Calculated properties

cubic antiperovskite Ca$_{3}$SbN / r²SCANh / formation enthalpy: -1.31 eV per atom
Bi$_{6}$O$_{8}$S (R$\bar{3}$) / r2SCAN / E$_{hull}$: 26 meV atom⁻¹ / cohesive energy of the solid: 3.80 eV per atom / mass per unit volume: 8.37 g/cm³ / energy of formation including the spin-orbit interaction: -1.010 eV per atom
yttrium scandate (P6$_{3}$/mmc), electrons as charge carriers / r²SCAN+SOC / largest ratio of power factor to scattering time at 300 K: 19 ×10¹⁰ W/(m K² s) / largest ratio of power factor to scattering time at 600 K: 38 ×10¹⁰ W/(m K² s) / largest ratio of power factor to scattering time at 900 K: 56 ×10¹⁰ W/(m K² s)
tungsten (Pm$\bar{3}$n) / r2SCAN / mean atoms-in-molecules (AIM) basin volume for W: 16.1 Å^3